DFT results

## PdCd2In (F-43m)
r2SCAN results
transport spin polarisation Pt (negative for minority spin): 0.00 %
min. plasma freq. over all directions: 7.47 eV
largest principal plasma frequency: 7.47 eV
ρ × λ: 12.0 10⁻¹⁶ Ω m²
ρ × λ (best axis): 12.0 10⁻¹⁶ Ω m²
ρλ along the worst axis: 12.0 10⁻¹⁶ Ω m²

## (100)-oriented ZnMgS2 surface (#26), terminated by ZnS over MgS, from the bulk band edges
HSE06 results
valence band maximum below the vacuum level: 7.36 eV

## Sr3CuSb2O9 (C2/m)
HSE06 results
calculated minimum direct band gap: 2.14 eV
calculated Eg^SOC: 2.11 eV

## TlNi2Y (#51)
r2SCAN results
n(Y 4d) per atom summed over filled states: 2.2
Y 4d-band center vs. EF (occupied states): -2.51 eV
n(Ni 3d) per atom summed over filled states: 8.9
Ni 3d-band center vs. EF (occupied states): -1.81 eV
n(Tl 6s) per atom summed over filled states: 1.3
Tl 6s-band center vs. EF (occupied states): -7.30 eV

## Sr3Ba3Sb2N2 (#194), point defect Mn_Sr
r²SCAN+rVV10 with HSE06 band edges results
remark: further charges may be stable
number of unpaired electrons (q = +2): 3
number of unpaired electrons (q = +1): 4
number of unpaired electrons (q = 0): 5

## Mo2LaRbO8 (#126)
r2SCAN results
root mean square atomic displacement (Rb, ∥ c, 298 K): 0.165 Å
u_rms of Rb perpendicular to c at 298 K: 0.128 Å
root mean square atomic displacement (La, ∥ c, 298 K): 0.082 Å
u_rms of La perpendicular to c at 298 K: 0.084 Å
root mean square atomic displacement (Mo, ∥ c, 298 K): 0.081 Å
u_rms of Mo perpendicular to c at 298 K: 0.091 Å

## CdSr2O2Br2 (#12)
r2SCAN results
mh* along [10−1]: 1.3 mₑ
hole eff. mass (b direction): 5.6 mₑ
hole effective mass at 22 degrees from the direction perpendicular to the ab plane: 7.7 mₑ

## Nb4FeSe8 (#194)
r2SCAN results
net magnetic moment μ: 0.25 μ_B/atom

## Mg2MnGa3 (Cmcm)
r2SCAN results
compression modulus: 63 GPa

## HgGeS (#156), n-type conduction
HSE06 + spin-orbit coupling results
thermoelectric power (TEP) at 900 K with doping of 1e+18 per cubic centimetre: -461 μV K⁻¹
thermoelectric power (TEP) at 900 K with doping of 1e+19 per cubic centimetre: -370 μV K⁻¹
thermoelectric power (TEP) at 900 K with doping of 1e+20 per cubic centimetre: -185 μV K⁻¹
thermoelectric power (TEP) at 900 K with doping of 1e+21 per cubic centimetre: -69 μV K⁻¹

## SrBa (#187)
r2SCAN results
heat of formation: -0.04 eV per atom

## RbCuCdO2 (P2/c)
r2SCAN results
magnitude of CQ(Cu): 53.0 MHz
highest NQR transition frequency for Cu: 26.6 MHz
EFG tensor eigenvalue Vzz for Cd: -9.08 ×10²¹ V/m²
cadmium electric field gradient (EFG) asymmetry parameter: 0.12
EFG tensor eigenvalue Vzz for O: -2.03 ×10²¹ V/m²
oxygen electric field gradient (EFG) asymmetry parameter: 0.96

## MnLa2C4 (#72)
r2SCAN results
La-5d N(EF) per eV per La atom: 0.31
La-4f N(EF) per eV per La atom: 0.12
Mn-3d N(EF) per eV per Mn atom: 0.79
C-2p N(EF) per eV per C atom: 0.22

## AgSc4 (#139)
r2SCAN results
ωp: 3.17 eV
rms band velocity at the Fermi level: 3.32 ×10⁵ m/s
figure of merit ρ0λ: 17.5 ×10⁻¹⁶ Ω m²
lowest plasma frequency ωp: 2.51 eV
maximum plasma energy ħω_p: 3.45 eV
ρ0λ along the best axis: 15.2 ×10⁻¹⁶ Ω m²

## TaTlSe3 (#62)
HSE06 results
calculated minimum direct band gap: 0.65 eV

## Ni4AlSi2 (P21/m)
r2SCAN results
calculated density: 6.56 g/cm^3

## NaLaCoWO6 (P21), at 600 K
r²SCAN+U results
third- to second-order force ratio F3/F2 in percent at classical thermal displacements: 22
100 × τ_4ph⁻¹/τ_total⁻¹ for heat-carrying modes: 11
Wigner coherence term as a percentage of total κL: 36

## titanium(III) phosphide (TiP) (#194)
r2SCAN results
small-sphere absorption in water over the 400–700 nm range: 14 μm²/μm³
small-sphere absorption in water over the 700–1350 nm range: 7.3 μm²/μm³

## In2Rh3Mn (#164)
r2SCAN results
DOS at EF: 0.22 per eV per atom

## CdPd2Sm2 (#127)
r2SCAN results
intraband plasma frequency Ωp: 3.8 eV
root mean square electron velocity on the Fermi surface: 0.42 ×10⁶ m/s
ω_log: 9.0 meV
root-mean-square phonon energy ħω_2 weighted by electron–phonon coupling: 10 meV
λ⟨(ħω)²⟩: 62 meV²
λ-weighted median phonon energy: 9.1 meV

## Au2CaSrP2 (#164)
PET-OMAD-S (machine-learned potential) results
frequency of the lowest Γ-point optical mode (negative values denote imaginary frequencies): 58.81 cm^-1

## ULiNa2Cl6 (#146)
r²SCAN+U results
ΔE_hull: 49 meV per atom
calculated density: 3.25 g/cm^3

## TlLuO2 (R-3m)
HSE06 results
calculated band gap: 1.93 eV

## MoRhPt (I4mm), neutral Rh-on-Pt antisite, 27-atom cell, from the pure elements
MACE-MPA-0 (machine-learned potential) results
energy of formation: 0.30 eV

## Al2GaPAs2 (#71)
r2SCAN results
density of states within about 0.2 eV of the Fermi energy: 0.380 states/eV per atom

## AlTi6Ge (#187)
r2SCAN results
EFG tensor eigenvalue Vzz for Al: -0.54 ×10²¹ V/m²
aluminum electric field gradient (EFG) asymmetry parameter: 0.00
magnitude of CQ(Al): 1.90 MHz
highest NQR transition frequency for Al: 0.570 MHz
EFG tensor eigenvalue Vzz for Ge: -2.02 ×10²¹ V/m²
germanium electric field gradient (EFG) asymmetry parameter: 0.00

## CuMg2InS4 (I-42m), N on S's site
r²SCAN with HSE06 band edges results
remark: further charges may be stable
(0/-1) defect level above the top of the valence band: 1.01 eV
(0/-1) defect level below the bottom of the conduction band: 1.39 eV

## (111)-oriented Heusler InNi2Sc surface, terminated by Ni over In
r2SCAN results
work function φ: 4.27 eV

## LuYRbF7 (#38)
PBEsol results
heat of formation: -3.87 eV per atom

## CuNi4Ti4ScGe5 (#160), temperature: 300
Boltzmann equation in r²SCAN results
r2SCAN direction-averaged lattice thermal conductivity κL at 300 K: 15.0 W/(m K)
worst-direction phonon thermal conductivity kph at 300 K (Boltzmann transport, r2SCAN): 11.32 W/(m K)
ratio of maximum to minimum directional lattice thermal conductivity at 300 K from the Boltzmann transport equation with the r2SCAN functional: 1.49
average frequency-normalised phonon linewidth at 300 K (Boltzmann transport, r2SCAN): 0.37 %
coherence fraction κC/(κP + κC) at 300 K from r2SCAN BTE calculations: 1.51 %

## Au4AgSc5 (#123)
r2SCAN results
interband contribution to ε2 at 0.5 eV: 68
interband contribution to ε2 at 0.75 eV: 24
interband contribution to ε2 at 1 eV: 9.0
interband contribution to ε2 at 1.25 eV: 5.5
interband contribution to ε2 at 1.5 eV: 5.9
interband contribution to ε2 at 2 eV: 5.0

## Bi2TiHf3P2 (#156)
PBEsol results
frequency of the lowest Γ-point optical mode (negative values denote imaginary frequencies): 69.88 cm^-1